First-principles data

Q: What does r²SCAN with HSE06 band edges give for O-site N (NO) in M-type yttrium orthotantalate (8f lattice site located at 0.24, 0.47, 0.21)?
A: The (3+/2+) CTL above the VBM is 0.97 eV, the (3+/2+) CTL below the CBM is 4.75 eV, the acceptor ionization energy (0/-) is 1.90 eV and the (0/-) CTL below the CBM is 3.82 eV.

Task: estimate the r2SCAN meta-GGA result for HfAgB (space group P-3m1).
Answer: resistivity–mean free path product along the worst axis 26.6 ×10⁻¹⁶ Ω m²